According to r²SCAN, with independent particles, TbAl4 (space group Imma, #74) has an imaginary part of the film's refractive index at 193 nm of 2.42 and a film refractive index at 193 nm of 0.63. According to r²SCAN with the gap of HSE06, with independent particles, Ba2ReH7 (space group Fmm2, #42) has an imaginary part of the film's refractive index at 193 nm of 0.68 and a film refractive index at 193 nm of 2.61. At the r²SCAN, with independent particles level, Ru3ZnSi2 (space group P-3m1, #164) shows an imaginary part of the film's refractive index at 193 nm of 1.19, a film refractive index at 193 nm of 2.55 and a thickness giving an optical density (OD) of 3 at a wavelength of 193 nm of 87 nm.